SnCeLi2Cl8 (P-1, #2) by r2SCAN+rVV10 shifted to the HSE06 gap => refractive index extrapolated to infinite wavelength 2.05, high-frequency relative permittivity 4.22, long-wavelength Δn 0.449, Δn(589 nm) 1.713, direct absorption edge (α = 1 μm⁻¹) 1.55 eV, calculated offset of the absorption onset above the band gap 0.24 eV
CsKMoF6 (P-31c) by r2SCAN+U shifted to the HSE06 gap => refractive index extrapolated to infinite wavelength 1.45, high-frequency relative permittivity 2.09, real refractive index (589 nm) 1.46, long-wavelength Δn 0.010, Δn(589 nm) 0.010, direct absorption edge (α = 1 μm⁻¹) 5.83 eV